DFT results

LaAu3Ge (Cm)
functional: DFT-r2SCAN
calculated energy band gap: 0.0 eV

trigonal Mn₃Si₂Te₆ (P-31c)
functional: r2SCAN+rVV10 and HSE06
ε(0): 15

LaAgAu3 (Imm2)
functional: PET-OMat-S (machine-learned potential)
remark: doubtful: the cell and its end members may not have kept one structure
LaAu₄–LaAg₄ mixing energy (I4/mmm endmembers as reference): -24.11 meV/atom

Y5NiPb3 (P63/mcm)
functional: DFT-r2SCAN
Fermi-level density of states g(EF) in the presence of SOC: 0.75 per eV per atom

trigonal BaTiNb₂O₈ (P-3m1)
functional: r2SCAN+D3(BJ)
average ε∞: 3.879
direction-averaged n(0): 1.970
optical anisotropy Δn (ne − no): -0.065

orthorhombic LiH₂At (Cmcm)
functional: r2SCAN+rVV10 shifted to the HSE06 gap
photon energy at which the direct absorption coefficient reaches 1 μm⁻¹: 5.35 eV
calculated absorption onset energy minus bandgap: 0.22 eV
photon energy at which the direct absorption coefficient reaches 10 μm⁻¹: 5.48 eV
direct-transition absorption coefficient α(589 nm): 0.00 per μm
limiting efficiency of a 0.5-micrometre-thick solar cell based on the direct absorption spectrum: 0.0 %

GaGeTe on MoSi2N4
functional: r2SCAN+rVV10 with HSE06 band edges
remark: this method failed a lab check: barrier for holes
hole barrier from the bottom layer into the top layer: -0.634 eV

Sr2CuAu3Ga4 (P-4m2)
functional: DFT-r2SCAN
reflectance (λ = 450 nm): 65 %
reflectance (λ = 550 nm): 68 %
reflectance (λ = 633 nm): 69 %
reflectance (λ = 650 nm): 69 %

YPd2In (P63/mmc), at 9 GPa
functional: DFT-r2SCAN
near-Fermi-level density of states (DOS, window half-width ≈ 0.2 eV): 0.540 states/eV per atom

monoclinic KAmHfZrO₆ (Cm)
functional: DFT-r2SCAN
Am spin moment magnitude (with SOC): 5.26 Bohr magnetons
total spin magnetization with SOC: 5.85 μB per formula unit

tetragonal Tl₂BaGeTe₄ (P-42₁c), (110) facet
functional: DFT-r2SCAN
surface energy σ: 0.2 J m⁻²

rhombohedral Os₄GeSi₃ (R3)
functional: DFT-r2SCAN
G: 84 GPa
modulus of elasticity in tension: 223 GPa

monoclinic Ba₂SrY₂Cu₂PtO₁₀ (C2/m), temp. 300 K
functional: DFT-r2SCAN
third-order force as a percentage of the second-order force for classical thermal displacements: 16
percentage contribution of four-phonon processes to the scattering of heat-carrying phonons: 8
100 × κC/(κP + κC): 10

Na2SrSnI6 (R3), Cl substituting for I (site 1 of 2), 1 in 18
functional: DFT-HSE06
calculated maximum bandgap in the neighbourhood of the Fermi energy: 3.707 eV
calculated E_LUMO − E_HOMO: 3.707 eV

cubic MgCd₃Te₄ (P-43m), Al_Mg defect
functional: r2SCAN+rVV10 with HSE06 band edges
(+1/0) level relative to the valence band maximum: 1.98 eV
donor ionization energy (+1/0): 0.02 eV

tetragonal Cd₂SeS (I-42d), (001) facet, terminated by half a plane of Cd over SeS, from the bulk band edges
functional: DFT-HSE06
surface EA: 4.2 eV

orthorhombic Ba₄MgGe₂N₆ (Fddd)
functional: DFT-r2SCAN
wavenumber of the highest-lying longitudinal polar phonon: 754 cm-1

orthorhombic TiMoB (Cmcm), (101) facet
functional: DFT-r2SCAN
surface energy σ: 2.9 J m⁻²

orthorhombic Sc₄GaN₅ (Immm)
functional: DFT-HSE06
calculated lowest direct band-gap energy E_dir: 1.909 eV

monoclinic YO₂ (C2/m), (010) facet, thickness t = 3.7 Å
functional: DFT-r2SCAN
surface energy σ: 1.3 J m⁻²

picotpaulite (Fe₂TlS₃), V_S× defect (4-fold site), supercell of 24 atoms
functional: PBEsol+DMFT
largest long-lived d-shell local moment in the paramagnetic state: 2.280 Bohr magnetons
largest instantaneous d-shell moment m_inst: 2.671 Bohr magnetons

orthorhombic PON (I2₁2₁2₁)
functional: r2SCAN+rVV10
B0: 60 GPa
expt.: PON (cristobalite-type, I-42d): bulk modulus 59.8 GPa (single crystal, 298 K, fourth-order Birch-Murnaghan fit to 55 GPa, single-crystal X-ray diffraction)

amorphous C61B24N15 at 3.048 g/cm³
functional: r2SCAN+rVV10
remark: a learned potential made the glass; the glass is under strong stress
Cahill–Pohl κ_min at 300 K: 1.9 W m-1 K-1
Cahill-Pohl minimum thermal conductivity at high temperature: 5.2 W m-1 K-1
longitudinal wave velocity: 14.9 km/s
shear wave speed: 9.00 km/s

La2MgIr3As4 (P-4m2)
functional: DFT-r2SCAN
bare plasma frequency ωpl: 3.93 eV
root mean square (RMS) electron velocity on the Fermi surface: 5.90 ×10⁵ m/s
product of resistivity and mean free path: 19.5 ×10⁻¹⁶ Ω m²
smallest intraband plasma frequency: 3.05 eV
largest intraband plasma frequency: 4.31 eV
ρ0λ along the best axis: 16.7 ×10⁻¹⁶ Ω m²

PrCoIrO6 (P312)
functional: DFT-HSE06
remark: 4f levels left out
calculated Eg^dir: 1.92 eV

tetragonal CuBe₂GaS₄ (I-42m), As_S defect
functional: the study of a defect (r2SCAN, against HSE06's band edges)
mid-gap defect formation energy in the most favourable chemical-potential limit: 1.07 eV

Heusler LiNi₂Ge (Fm-3m)
functional: DFT-r2SCAN
free-carrier plasma frequency: 6.5 eV
rms Fermi velocity √⟨v_F²⟩: 0.55 ×10⁶ m/s
logarithmic moment ωln of the Eliashberg function: 14 meV
coupling-weighted RMS phonon energy: 19 meV
EPC constant λ × second moment of the phonon energy ⟨ω²⟩: 130 meV²
energy below which phonons contribute 50% of the EPC constant λ: 16 meV

monoclinic BiInS (C2/m)
functional: r2SCAN+rVV10
G: 9.8 GPa
modulus of elasticity in tension: 25.3 GPa
negative ratio of transverse to axial strain: 0.28
density: 6.59 g/cc
bulk modulus −V(∂P/∂V): 17.1 GPa
universal anisotropy: 5.2

tetragonal Ni₈Sn (I4/mmm)
functional: DFT-r2SCAN
absorptive part of the interband relative permittivity at 0.5 eV: 86
absorptive part of the interband relative permittivity at 0.75 eV: 42
absorptive part of the interband relative permittivity at 1 eV: 37
absorptive part of the interband relative permittivity at 1.25 eV: 33
absorptive part of the interband relative permittivity at 1.5 eV: 28
absorptive part of the interband relative permittivity at 2 eV: 18

hexagonal molybdenum disulfide (0001)/gallium arsenide (110) junction
functional: r2SCAN+rVV10 with HSE06 band edges
hole barrier from the film into the substrate: -0.50 eV
electron barrier from the substrate into the film: -0.36 eV

monoclinic AgCuCdSnSe₂S₂ (C2), superlattice, 1/1 stacking
functional: DFT-r2SCAN
median of the energy distribution of optical transitions: 3.239 eV

monoclinic Ni₅(TeO₃)₄Br₂ (C2/c)
functional: r2SCAN+U+rVV10
Te–O nearest-neighbor distance: 1.84 Å
Ni–O nearest-neighbor distance: 2.00 Å
Ni–Br nearest-neighbor distance: 2.58 Å